trigonal TiPdZn (P-3m1) by r2SCAN → electrons per atom (filled shells, Ti 3d) 3.0, band centre from the Fermi level (filled shells, Ti 3d) -1.97 eV, electrons per atom (filled shells, Pd 4d) 9.2, band centre from the Fermi level (filled shells, Pd 4d) -4.00 eV, electrons per atom (filled shells, Zn 3d) 10, band centre from the Fermi level (filled shells, Zn 3d) -7.32 eV